[harmonic phonons in HSE06 (as a correction to r2SCAN's)] Cu₂O [C2/m, monoclinic], element: Cu: first phononic band gap edge ratio ω_top/ω_bottom from HSE06 (1 when there is no gap) = 1.3, zero-point vibrational energy calculated with HSE06 = 48.6 meV/atom, HSE06 vibrational entropy S_vib at 298 K = 89.7 J/(mol K), heat capacity at 298 K in the harmonic approximation (HSE06) = 62.7 J/(mol K), mean vibration frequency ⟨ω⟩ of copper atoms at the HSE06 level = 153 cm-1, average force constant of copper (HSE06) = 147 N/m; vs measured: Cu2O (Pn-3m): standard entropy = 93.14 J/(mol K); Cu2O (phase not stated): heat capacity = 63.6 J/(mol K) (298 K, printed as molar C_V)
[r2SCAN+rVV10] anti-Th3P4-type Nd₄Sb₃ (remark: 4f levels left out): convex hull distance ΔE_hull = 9 meV/atom, total DOS at the Fermi energy = 0.99 per eV per atom, bare Sommerfeld coefficient = 16.38 mJ/(mol K²), density ρ = 7.39 g cm⁻³, DFT+SOC formation energy = -1.272 eV/atom